DFT results

Formula; Symmetry; Method; Result
trigonal Mn2SrF6; P-31m, No. 162; r²SCAN+U; "effective density of states in the valence band at 300 K 6e+20 cm^-3; valence-band separation Ev1 − Ev2 within the VBM spin channel 0.00 eV"
monoclinic IrAgCsF6; C2, No. 5; DFT (r2SCAN); "effective density of states in the valence band at 300 K 1.4e+21 cm^-3; valence-band separation Ev1 − Ev2 within the VBM spin channel 0.03 eV; splitting between the highest spin-up and highest spin-down valence states 0.22 eV"
rhombohedral WGaBa2O6; R-3m, No. 166; r²SCAN+U; "effective density of states in the valence band at 300 K 5.3e+20 cm^-3; valence-band separation Ev1 − Ev2 within the VBM spin channel 0.19 eV; splitting between the highest spin-up and highest spin-down valence states 2.43 eV"
trigonal CrCaNaCl6; P-31c, No. 163; r²SCAN+U+rVV10; "effective density of states in the valence band at 300 K 6.7e+20 cm^-3; valence-band separation Ev1 − Ev2 within the VBM spin channel 0.00 eV; splitting between the highest spin-up and highest spin-down valence states 0.17 eV"
orthorhombic V3OF7; C2221, No. 20; r²SCAN+U; "effective density of states in the valence band at 300 K 7.3e+20 cm^-3; valence-band separation Ev1 − Ev2 within the VBM spin channel 0.00 eV"
triclinic C28H46Ni; P-1, No. 2; r²SCAN+rVV10; "effective density of states in the valence band at 300 K 4.1e+20 cm^-3; valence-band separation Ev1 − Ev2 within the VBM spin channel 0.10 eV; splitting between the highest spin-up and highest spin-down valence states 1.56 eV"
SrNiUSe3; Cmcm; DFT (r2SCAN); "effective density of states in the valence band at 300 K 8.1e+19 cm^-3; valence-band separation Ev1 − Ev2 within the VBM spin channel 0.03 eV; splitting between the highest spin-up and highest spin-down valence states 0.31 eV"
monoclinic CrAl2GaS6; C2/c, No. 15; DFT (r2SCAN); "effective density of states in the valence band at 300 K 5.6e+19 cm^-3; valence-band separation Ev1 − Ev2 within the VBM spin channel 0.20 eV; splitting between the highest spin-up and highest spin-down valence states 0.01 eV"
cubic Ba2UCmO6; Fm-3m, No. 225; r²SCAN+U; "effective density of states in the valence band at 300 K 4.1e+21 cm^-3; valence-band separation Ev1 − Ev2 within the VBM spin channel 0.00 eV; splitting between the highest spin-up and highest spin-down valence states 1.44 eV"
Sr2NpO4; Pbam; DFT (r2SCAN); "effective density of states in the valence band at 300 K 4.2e+20 cm^-3; valence-band separation Ev1 − Ev2 within the VBM spin channel 0.00 eV; splitting between the highest spin-up and highest spin-down valence states 2.38 eV"
monoclinic PuUTl2Br8; P2/m, No. 10; r²SCAN+U; "effective density of states in the valence band at 300 K 5.1e+20 cm^-3; valence-band separation Ev1 − Ev2 within the VBM spin channel 0.07 eV; splitting between the highest spin-up and highest spin-down valence states 1.58 eV"
Fe2AlO2(BO3); Pbam; r²SCAN+U; "effective density of states in the valence band at 300 K 4.3e+20 cm^-3; valence-band separation Ev1 − Ev2 within the VBM spin channel 0.00 eV; splitting between the highest spin-up and highest spin-down valence states 0.44 eV"
tetragonal WTl2OF5; I4mm, No. 107; r²SCAN+U+rVV10; "effective density of states in the valence band at 300 K 9.9e+20 cm^-3; valence-band separation Ev1 − Ev2 within the VBM spin channel 1.74 eV; splitting between the highest spin-up and highest spin-down valence states 1.74 eV"
monoclinic FeMnLi3O6; C2, No. 5; r²SCAN+U; "effective density of states in the valence band at 300 K 1.7e+20 cm^-3; valence-band separation Ev1 − Ev2 within the VBM spin channel 0.06 eV; splitting between the highest spin-up and highest spin-down valence states 0.25 eV"
tetragonal AcCmV2O8; I-4m2, No. 119; DFT (r2SCAN); "effective density of states in the valence band at 300 K 2.8e+20 cm^-3; valence-band separation Ev1 − Ev2 within the VBM spin channel 0.00 eV; splitting between the highest spin-up and highest spin-down valence states 0.49 eV"
trigonal CeLaO2Se; P3m1, No. 156; DFT (r2SCAN); "effective density of states in the valence band at 300 K 1.5e+21 cm^-3; valence-band separation Ev1 − Ev2 within the VBM spin channel 2.05 eV; splitting between the highest spin-up and highest spin-down valence states 2.00 eV"
monoclinic PuNa2O3; C2/c, No. 15; DFT (r2SCAN); "effective density of states in the valence band at 300 K 3.3e+20 cm^-3; valence-band separation Ev1 − Ev2 within the VBM spin channel 0.00 eV; splitting between the highest spin-up and highest spin-down valence states 2.22 eV"
tetragonal PuYO4; P4/mmm, No. 123; DFT (r2SCAN); "effective density of states in the valence band at 300 K 1.8e+20 cm^-3; valence-band separation Ev1 − Ev2 within the VBM spin channel 0.03 eV; splitting between the highest spin-up and highest spin-down valence states 0.17 eV"
orthorhombic SrCmVO4; Aem2, No. 39; r²SCAN+U; "effective density of states in the valence band at 300 K 3.8e+20 cm^-3; valence-band separation Ev1 − Ev2 within the VBM spin channel 0.00 eV; splitting between the highest spin-up and highest spin-down valence states 1.73 eV"
trigonal CrMgRbCl6; P312, No. 149; r²SCAN+U+rVV10; "effective density of states in the valence band at 300 K 3.3e+20 cm^-3; valence-band separation Ev1 − Ev2 within the VBM spin channel 0.07 eV; splitting between the highest spin-up and highest spin-down valence states 0.36 eV"
monoclinic NpMnLiS4; C2/c, No. 15; DFT (r2SCAN); "effective density of states in the valence band at 300 K 6.6e+19 cm^-3; valence-band separation Ev1 − Ev2 within the VBM spin channel 0.08 eV; splitting between the highest spin-up and highest spin-down valence states 0.91 eV"
cubic Ti4Ni3SrO12; Im-3, No. 204; r²SCAN+U; "effective density of states in the valence band at 300 K 5.5e+19 cm^-3; valence-band separation Ev1 − Ev2 within the VBM spin channel 0.00 eV; splitting between the highest spin-up and highest spin-down valence states 0.80 eV"
orthorhombic C5H7ClN2NiO4; Pna21, No. 33; r²SCAN+rVV10; "effective density of states in the valence band at 300 K 3.3e+20 cm^-3; valence-band separation Ev1 − Ev2 within the VBM spin channel 0.03 eV; splitting between the highest spin-up and highest spin-down valence states 0.13 eV"
triclinic PuPbLi2Br8; P-1, No. 2; r²SCAN+rVV10; "effective density of states in the valence band at 300 K 7.1e+19 cm^-3; valence-band separation Ev1 − Ev2 within the VBM spin channel 0.10 eV; splitting between the highest spin-up and highest spin-down valence states 0.02 eV"
Na3Ca2AmO6; C2/m; DFT (r2SCAN); "effective density of states in the valence band at 300 K 1e+21 cm^-3; valence-band separation Ev1 − Ev2 within the VBM spin channel 0.00 eV; splitting between the highest spin-up and highest spin-down valence states 1.01 eV"
trigonal TiNpI6; P-31m, No. 162; r²SCAN+U+rVV10; "effective density of states in the valence band at 300 K 1.3e+20 cm^-3; valence-band separation Ev1 − Ev2 within the VBM spin channel 0.17 eV; splitting between the highest spin-up and highest spin-down valence states 0.81 eV"
triclinic Zr4YO9; P1, No. 1; DFT (r2SCAN); effective density of states in the valence band at 300 K 1.5e+20 cm^-3
monoclinic C4H8CuN2O4; P21/c, No. 14; r²SCAN+rVV10; "effective density of states in the valence band at 300 K 3.1e+20 cm^-3; valence-band separation Ev1 − Ev2 within the VBM spin channel 0.01 eV; splitting between the highest spin-up and highest spin-down valence states 0.08 eV"
monoclinic PuK2SbTe4; P2/m, No. 10; r²SCAN+rVV10; "effective density of states in the valence band at 300 K 2e+20 cm^-3; valence-band separation Ev1 − Ev2 within the VBM spin channel 0.00 eV; splitting between the highest spin-up and highest spin-down valence states 0.40 eV"
HgMn4Cl8; C2/m; r²SCAN+U; "effective density of states in the valence band at 300 K 3e+20 cm^-3; valence-band separation Ev1 − Ev2 within the VBM spin channel 1.78 eV; splitting between the highest spin-up and highest spin-down valence states 0.01 eV"